Ba2Zn2Sb2O (space group No. 194) | HSE | calculated energy gap: 1.08 eV
Ni5Si2P3 (space group No. 61) | r²SCAN | mean Bader basin volume V_Bader of Ni: 10.9 Å3 | mean Bader basin volume V_Bader of Si: 12.0 Å3 | mean Bader basin volume V_Bader of P: 14.8 Å3
La3SnN2 (space group Pmmn) | r²SCAN+rVV10 | unscreened Drude ħω_p: 2.35 eV | lowest unscreened intraband plasma energy over electric-field directions: 1.04 eV | lowest plasmon frequency: 12.18 eV | solar-weighted absorptance of an optically thick sample: 63 % | visible transmittance T_vis at a film thickness of 10 nm: 37 % | spectral width of the hyperbolic regime: 0.28 eV
CdInVF6 (space group No. 5) | r²SCAN+U shifted to the HSE06 gap | n∞: 1.62 | high-frequency relative permittivity: 2.63 | n at 589 nm: 1.65 | long-wavelength birefringence: 0.018 | optical anisotropy Δn (589 nm): 0.020 | Abbe number Vd: 25
CaIn6Ga2 (space group No. 12) | r²SCAN | shear modulus μ: 10.7 GPa | Young modulus: 29.6 GPa | Poisson's ratio (μ): 0.38 | density: 6.46 g/cc | bulk modulus B: 42.5 GPa | universal elastic anisotropy (AU): 1.2
HP2-silicon disulfide, boron dopant on a silicon site (B_Si), 4e site (0.06, 0.14, 0.34) | r²SCAN with HSE06 band edges (remark: further charges may be stable) | ZPL of the conduction-band-to-defect transition (initial charge state 0): 2.70 eV | lattice relaxation energy for electron capture by the 0 charge state: 0.50 eV | mean phonon energy ħω for electron capture at q = 0: 50 meV | HR factor S, lower limit (e⁻ capture, charge state 0): 9.9 | classical ΔEb for nonradiative electron capture at charge 0: 2.44 eV | luminescence peak if a centre of charge 0 captures an electron radiatively: 2.21 eV
LaPd2Au (space group No. 51) | r²SCAN | g(EF): 0.27 per eV per atom
Y6NS5 (space group No. 12) | r²SCAN | K0: 101 GPa
Th2Ta6O19 (space group No. 193) | r²SCAN | ΔHf: -3.32 eV atom⁻¹
ordered Mg1.5Zn0.5SnO3 (space group No. 6), neutral missing oxygen atom (v_O) (next to 1 Mg and 3 Sn), 24-site supercell | rVV10 (remark: doubtful) | calculated largest gap near EF: 0.499 eV
ZrMnRuRh (space group No. 216) | r²SCAN | minimum Mn–Ru interatomic distance: 2.73 angstrom | minimum Zr–Rh interatomic distance: 2.73 angstrom | minimum Zr–Ru interatomic distance: 2.73 angstrom
Mg2ScSn (space group No. 123), -1.2% (001) biaxial strain | WC | volume per atom: 21.2 A^3/atom
Ca2CoO4 (space group No. 71) | r²SCAN+U | ωp: 1.96 eV | square root of the mean-square Fermi velocity: 2.57 ×10⁵ m/s | ρ0 × λ: 48.6 ×10⁻¹⁶ Ω m² | minimum plasma energy ħω_p: 0.42 eV | largest intraband plasma frequency: 3.31 eV | ρλ product along the best axis: 19.3 ×10⁻¹⁶ Ω m²
Sr2TaVO6 (space group No. 87) | r²SCAN+U | one-dimensional rms displacement of Sr atoms at 0 K: 0.041 angstrom | one-dimensional rms displacement of Ta atoms at 0 K: 0.026 angstrom | one-dimensional rms displacement of V atoms at 0 K: 0.035 angstrom | one-dimensional rms displacement of O atoms at 0 K: 0.058 angstrom
iron diantimonide (space group No. 140) | r²SCAN | g(EF): 0.45 per eV per atom
HgC4N3H5Cl2 (space group P21/m) | HSE | calculated energy gap: 3.74 eV
ScRh4CuGa2 (space group P4/mmm) | r²SCAN | ⟨ε2^inter⟩ (800–2500 nm): 27
CuMn(PO4)2 (space group No. 11) | r²SCAN+U | fractional change in magnetic moment per fractional change in volume: -0.49 | bulk modulus B: 22.8 GPa
C3H5N5 (space group No. 14) | HSE | calculated energy gap: 4.93 eV
Fe3Pt4Ni2 (space group No. 12), (100) slab, 3.9 Å thin film | GGA-PBEsol | magnetization M: 1.40 Bohr magnetons per atom
Sr2YAlTe5 (space group No. 36), aluminum-on-yttrium antisite (Al_Y) | r²SCAN+rVV10 with HSE06 band edges | unpaired electron count at charge +1: 1 | unpaired electron count at charge 0: 0.00 | unpaired electron count at charge -1: 1
thorium diselenide (space group No. 62), free carriers (electrons) | HSE06 + SOC | Seebeck coefficient S at T = 600 K and doping concentration 1e+18 cm⁻³: -521 uV/K | Seebeck coefficient S at T = 600 K and doping concentration 1e+19 cm⁻³: -324 uV/K | Seebeck coefficient S at T = 600 K and doping concentration 1e+20 cm⁻³: -139 uV/K
ordered Mg0.75Cd0.25O (space group No. 65) | r²SCAN | effective mass of electrons: 0.32 m_0
Ba2Sb3 (space group No. 71) | r²SCAN+rVV10 | worst-axis ρ0λ: 447 ×10⁻¹⁶ Ω m²
La3RhAl3Sn2 (space group No. 189) | PET-MAD-S 1.6 (machine-learned potential) | ΔHf: -0.80 eV atom⁻¹
BaPdAuIn2 (space group P4/nmm) | r²SCAN | g(EF): 0.44 per eV per atom
CeCr2IO8 (space group No. 65) | r²SCAN | ωp: 1.70 eV | square root of the mean-square Fermi velocity: 2.91 ×10⁵ m/s | ρ0 × λ: 52.1 ×10⁻¹⁶ Ω m² | minimum plasma energy ħω_p: 0.41 eV | largest intraband plasma frequency: 2.11 eV | ρλ product along the best axis: 33.1 ×10⁻¹⁶ Ω m²
Hf2Au (space group No. 139), neutral missing gold atom (v_Au), gold-rich environment | r²SCAN | unrelaxed defect formation energy: 2.42 eV
HfIrGa (space group P-62m) | GGA-PBEsol | volume per atom: 16.4 A^3/atom
HfZrSb (space group No. 139) | r²SCAN | spectral width of the hyperbolic regime: 0.00 eV | ⟨ε2^inter⟩ (800–2500 nm): 30
Sr3V2O8 (space group R-3m), +1.5% biaxial strain in the (0001) plane | r²SCAN-L | effective mass of electrons: 2.21 m_0
WBe4Cd3Sn8P16 (space group No. 82) | HSE (remark: without spin-orbit coupling) | calculated energy gap: 0.00 eV